DFT results

WMoTeSeS2 (P3m1) by r²SCAN+rVV10 => interband absorption edge 0.98 eV, solar absorptance at zero transmittance 60 %, visible light transmittance of a 10 nm film 30 %, width of the energy range where the principal components of Re ε differ in sign 0.00 eV, average imaginary part of the interband relative permittivity (800–2500 nm) 1.4
Ac2O2Se (P-3m1) by r²SCAN => nearest-neighbour bond length d(Ac–O) 2.50 Å, nearest-neighbour bond length d(Ac–Se) 3.25 Å
PrCo2Ge2 (I4/mmm) by r²SCAN => averaged Pr self-IFC 107 N/m, averaged Co self-IFC 148 N/m, averaged Ge self-IFC 164 N/m
EuAsO2I (P21/m) by r²SCAN => hole effective mass along [010] 26 m_e